r2SCAN gives Sc11Ge10 (I4/mmm, No. 139) a theoretical band gap of 0.00 eV.

r²SCAN+rVV10 gives zirconia (001) [P42/nmc] on top of molybdenum ditelluride (0001) [P63/mmc], lattice match 2 a work of separation of 0.295 J/m², a shortest distance across of 3.29 Å and an interface dipole of 0.0759 eV.

r2SCAN predicts that C15 CaAl2 (Fd-3m, No. 227) has a reflectance (450 nm) of 62 %, a reflectance (550 nm) of 49 %, a reflectance (633 nm) of 58 % and a reflectance (650 nm) of 60 %.

PBEsol predicts that Al4CN2O (I-42m) has a shear modulus (Hill average) of 99.02 GPa, a Young's modulus (Hill average) of 251.1 GPa, an elastic constant C11 of 240.0 GPa, an elastic constant C12 of 153.6 GPa and an elastic constant C13 of 139.7 GPa.

r²SCAN+rVV10 gives Pu3IBr7 (Cm, No. 8) a magnetisation of 0.45 T and a spin polarisation at Fermi level of 100 %.

r²SCAN+rVV10 gives tantalum hemicarbide (0001) [P-3m1] on top of cuprous oxide (111) [Pn-3m] a shortest distance across of 2.01 Å and an interface dipole of 0.691 eV.

r²SCAN shifted to the HSE06 gap gives YBiO3 (R3c) a refractive index at 589 nm (across c) of 2.26 and a refractive index at 589 nm (along c) of 2.23.

HSE06 predicts that a substitutional hafnium impurity at the yttrium site in orthorhombic yttrium fluoride (Pnma, No. 62) has an emission width at 300 K (hole capture at charge 0) of 0.80 eV.

PET-MAD-S 1.6 (machine-learned potential) gives Pd4Ag2Au3 (Immm, No. 71) a volume of 16.4 Å³ per atom.

r2SCAN predicts that the (100) facet of barium thiocyanate (Ba(SCN)2) (C2/c, No. 15) (S-terminated, with C beneath) has an outer atoms move out from slab middle (S) of -0.01 Å.

r²SCAN with HSE06 band edges gives interstitial nitrogen in orthorhombic zinc silicon nitride (Pna21, No. 33) a zero phonon line (electron capture at charge +1) of 2.68 eV, a relaxation energy (electron capture at charge +1) of 0.86 eV, an emission peak if radiative (electron capture at charge +1) of 1.82 eV and an emission width at 300 K (electron capture at charge +1) of 0.67 eV.

r2SCAN gives UCuAs2 (P4/nmm, No. 129) a density of 9.87 g/cm³ and a cohesive energy of 4.45 eV/atom. When it is measured, the density is 10.04 g/cm³ (tetragonal).

r²SCAN+rVV10 predicts that titanium tritelluride (TiTe3) (P21/m, No. 11) has a permittivity at 633 nm (ε1) of 8.4 and a permittivity at 633 nm (ε2) of 14.

r2SCAN predicts that ordered ScTe0.2Se0.8 (Immm, No. 71) has a unscreened plasma energy of free electrons of 5.00 eV, a least unscreened plasma energy over polarisations of 4.48 eV, a lowest plasmon of 2.34 eV, a width of clear window above plasmon of 0.00 eV, a plasmonic quality −ε1/ε2 at 633 nm of 1.1 and a sunlight absorbed by an opaque piece of 41 %.

GW (G0W0 from r²SCAN) gives ordered W0.75Mo0.25O3 (I4mm, No. 107) an onset of strong absorption (10 per μm) of 2.293 eV, a reflectance at 589 nm of 24.61 %, a refractive index at 589 nm of 2.966, a refractive index at 193 nm of 1.192 and an extinction coefficient at 193 nm of 1.211.

r2SCAN gives Sr(NH2)2 (I41/amd) a mean electron mass of 0.47 electron masses.